Q: What does r2SCAN give for Zr$_2$BBi in P6$_3$/mmc?
A: The Zr 4d partial density of states at the Fermi level per eV per Zr atom is 0.70, the B 2p partial density of states at the Fermi level per eV per B atom is 0.11, the Bi 6s partial density of states at the Fermi level per eV per Bi atom is 0.013 and the Bi 6p partial density of states at the Fermi level per eV per Bi atom is 0.44.